Simulation summary

formula & space group & functional & unit-cell volume (hexagonal axes, 66 atoms) [Å³] \\
\hline
rhombohedral Y3Mn2Sb3O14 & R-3m, no. 166 & PBE+U & 842.8 \\